Compound  Symmetry  Functional  Result
Zr3RuN  Cmcm  r²SCAN  convex hull distance ΔE_hull 57 meV per atom; E_coh per atom 6.69 eV/atom; DOS at the Fermi level 0.82 per eV per atom; Sommerfeld constant without mass enhancement 9.65 mJ/(mol K²); theoretical density 7.69 g/cm³
Sr2CuGa  R3m  r2SCAN+rVV10  convex hull distance ΔE_hull 22 meV per atom; E_coh per atom 3.02 eV/atom; DOS at the Fermi level 0.57 per eV per atom; Sommerfeld constant without mass enhancement 5.40 mJ/(mol K²); theoretical density 3.92 g/cm³
Ho5 Ir2 O12  C2/m  r²SCAN  convex hull distance ΔE_hull 13 meV per atom; DOS at the Fermi level 0.24 per eV per atom; Sommerfeld constant without mass enhancement 10.8 mJ/(mol K²); theoretical density 9.43 g/cm³; net magnetic moment excluding 4f moments 3 μB per formula unit; heat of formation with spin-orbit effects included -2.923 eV/atom
Sc3Ir2Sn3  P-62m  r²SCAN  convex hull distance ΔE_hull 17 meV per atom; E_coh per atom 5.32 eV/atom; DOS at the Fermi level 0.36 per eV per atom; Sommerfeld constant without mass enhancement 6.80 mJ/(mol K²); theoretical density 9.18 g/cm³; heat of formation with spin-orbit effects included -0.793 eV/atom
Ag1 Co1 La2  P2₁/m  PBEsol+DMFT  Sommerfeld coefficient γ 7.504 mJ/(mol K²)
Co6 Sc4 Ti1 V1  C2/m  PBEsol+DMFT  Sommerfeld coefficient γ 58.98 mJ/(mol K²)
Bi1 Ni1 Te1  Pmn2₁  r²SCAN  convex hull distance ΔE_hull 0.0 meV per atom; E_coh per atom 3.23 eV/atom; DOS at the Fermi level 0.61 per eV per atom; Sommerfeld constant without mass enhancement 4.29 mJ/(mol K²); theoretical density 9.38 g/cm³; heat of formation with spin-orbit effects included -0.127 eV/atom
Ti5Zn6In  Immm  r²SCAN  convex hull distance ΔE_hull 77 meV per atom; E_coh per atom 3.09 eV/atom; DOS at the Fermi level 0.40 per eV per atom; Sommerfeld constant without mass enhancement 11.4 mJ/(mol K²); theoretical density 6.52 g/cm³